First-principles data

orthorhombic TaCo2B2 (No. 36) was studied in r²SCAN, where its density of states at the Fermi level with spin-orbit coupling equals 0.67 per eV per atom and its SOC-corrected cohesive energy equals 6.29 eV/atom.